{"formula": "cubic Ge (110)/cubic GaP (110)", "xc": "r²SCAN+rVV10", "valence offset (film less substrate) [eV]": 1.06, "lab value": "the interface of Ge with GaP: valence band offset 0.8 eV (Ge's edge is the higher, photoemission)"}